Simulation summary

Within r²SCAN+U, Li2Cu2TeO6 (C2/m) is found to have a mean Bader atomic volume of lithium of 3.1 Å3, a mean Bader atomic volume of copper of 9.8 Å3, a mean Bader atomic volume of tellurium of 8.5 Å3 and a mean Bader atomic volume of oxygen of 13.8 Å3.